Simulation summary

SnAsS (space group P-3m1) by r2SCAN+rVV10 -> unit cell volume (6 atoms) 146.6 Å³
RuRhAl (space group No. 107) by PBE -> unit cell volume 82.78 Å³, number of atoms in the cell 6
B₂Al₄N₅As (space group No. 156) by PET-OMAD-S (machine-learned potential) -> unit cell volume 129.1 Å³, number of atoms in the cell 12
Y₅Bi₃ (space group No. 62) by r2SCAN+rVV10 -> unit cell volume 936.0 Å³, number of formula units Z 4
SnGe₇Te₈ (space group No. 160) by r2SCAN+rVV10 -> unit cell volume (hexagonal axes, 48 atoms) 1339 Å³
Hf2ZrTiS8 (space group I-4) by PBE+U -> unit cell volume 494.1 Å³, number of formula units Z 2, volume per atom 20.59 Å³
silver hexafluorotantalate (space group No. 132) by r2SCAN -> unit cell volume 235.2 Å³, number of atoms in the cell 16
Sr4Bi2O (space group I4/mmm) by r2SCAN -> unit cell volume (Z = 2) 443.1 Å³
Ga₂Al₁₀As₇PSb₄ (space group No. 8) by optPBE-vdW -> unit cell volume (Z = 2) 1236 Å³
SnS₃ (space group No. 11) by r2SCAN+rVV10 -> unit cell volume (Z = 4) 390.6 Å³, volume per atom 24.41 Å³
TaNi₄ (space group No. 87) by r2SCAN -> unit cell volume 117.3 Å³, number of formula units Z 2
zirconium(IV) chloride (space group No. 13) by r2SCAN+D3(BJ) -> unit cell volume 272.7 Å³, number of formula units Z 2
Na₆Ge₂O₇ (space group No. 15) by r2SCAN -> unit cell volume 816.0 Å³, number of atoms in the cell 60
zincblende germanium carbide (space group No. 216) by r2SCAN -> unit cell volume (Z = 4) 95.51 Å³, volume per atom 11.94 Å³
TiAu₄ (space group No. 87) by r2SCAN+D3(BJ)-ATM -> unit cell volume 168.1 Å³, number of formula units Z 2, volume per atom 16.81 Å³
Ag₃BiF₇ (space group No. 8) by r2SCAN -> unit cell volume 344.5 Å³, number of formula units Z 2
Cu₂BeGeS₄ (space group No. 121) by r2SCAN -> unit cell volume 274.2 Å³, number of formula units Z 2
LaCoGa₂ (space group No. 63) by r2SCAN -> unit cell volume 299.4 Å³, number of atoms in the cell 16
Al₅InP₃As₃ (space group No. 8) by GFN1-xTB (tight binding) -> unit cell volume 532.3 Å³, number of formula units Z 2
Sn₂SiGeO₈ (space group No. 44) by MACE-MPA-0+D3(BJ) (machine-learned potential) -> unit cell volume (24 atoms) 253.0 Å³, volume per atom 10.54 Å³
TaW (space group No. 166) by PET-OMat-S (machine-learned potential) -> unit cell volume (hexagonal axes, Z = 3) 105.5 Å³, volume per atom 17.58 Å³
ScInN₂ (space group No. 166) by revTPSS -> unit cell volume (hexagonal axes) 145.6 Å³, number of formula units Z 3, volume per atom 12.13 Å³
SnGeSe₄ (space group No. 2) by PBE+D3(BJ) -> unit cell volume 572.0 Å³, number of formula units Z 4, volume per atom 23.83 Å³
La₃BiTe₂ (space group No. 65) by r2SCAN+rVV10 -> unit cell volume (24 atoms) 830.4 Å³